Simulation summary

Ti3Fe5RuSi3 in Imm2 was studied in PET-OMat-S+D3(BJ) (machine-learned potential), where its volume of the conventional unit cell equals 275.4 Å³ and its number of atoms in the cell equals 24.

Within r2SCAN+rVV10, Ba7Bi4O in C2/m is found to have a unit cell volume of 1049 Å³ and a number of atoms in the cell of 24.

CrPt5 in P4/mmm was studied in r²SCAN (remark: doubtful), where its cell volume (6 atoms) equals 90.31 Å³.

CuGaTe2 in Cm was studied in GGA-PBEsol, where its unit cell volume (8 atoms) equals 215.2 Å³.